DFT results

| compound | symmetry | system | functional | remark | result |
|---|---|---|---|---|---|
| V₂GaC MAX phase | - | gap: HSE06 | an index that was given by hand | with an index that was given by hand | two-pitch best-focus delta of the mask 12.9 nm; thickness needed to block 193 nm light to OD 3 36 nm; contrast of the reticle's dense line/space pattern 90.7 %; refractive index n of the film at 193 nm 1.10; extinction coefficient k of the film at 193 nm 3.05 |
| Bi4WO8Te | Pnc2 | gap: HSE06 | Meep, on r2SCAN with the gap of HSE06 | - | two-pitch best-focus delta of the mask 5.9 nm; contrast of the reticle's dense line/space pattern 96.6 % |